Simulation summary

Within hybrid DFT (HSE06), Au₄Ag₉Li₃Te₈ (space group C2) is found to have a computed band gap of 0.67 eV.
Within DFT (r2SCAN), ArTl₂PdF₆ (space group I4/mmm) is found to have a computed band gap of 1.75 eV.
ordered In₀.₅Ga₀.₂₅Al₀.₂₅As (space group Cm) was studied in DFT (PBEsol), where its computed band gap equals 0.21 eV.
Within hybrid DFT (HSE06), AlTlCs₂F₆ (space group Fm3̄m) is found to have a computed band gap of 6.85 eV.
Within DD-r2SCANH with spin-orbit coupling, CsCl₅ (space group I4/mmm) is found to have a computed band gap of 3.77 eV.
hexagonal GaInO₃ (space group P6₃/mmc) (uniaxial strain ε = +1.6% along [0001]) was studied in HSE06@PBE, where its computed band gap equals 3.09 eV. Experiment gives unstrained GaInO3 (β-Ga2O3 type, C2/m) a band gap of 3.3 eV (approximate).
BiAgBa (space group P6₃/mmc) was studied in DFT (PBE), where its computed band gap equals 0.00 eV.
Na₂Ba₂B₁₀O₁₉H₂ (space group C2) was studied in an optimally tuned hybrid with spin-orbit coupling, where its computed band gap equals 8.43 eV.
Within PBEsol+D3(BJ), fluorite CdF2 (space group Fm-3m) is found to have a computed band gap of 2.98 eV. In experiments on it, the band gap is 8.0 eV (approximate).
CrVMo2O6 (space group R3) was studied in r2SCAN+U, where its computed band gap equals 1.62 eV.
Within PBEsol0, Sb₂S₃ (space group R3̄m) is found to have a computed band gap of 1.04 eV. In the lab, Sb2S3 (antimonite, Pnma) shows a band gap of 1.7 eV.
Within GW (G0W0@r2SCAN), Ge₂Cl (space group P3̄m1) (start: r²SCAN) is found to have a computed band gap of 1.26 eV.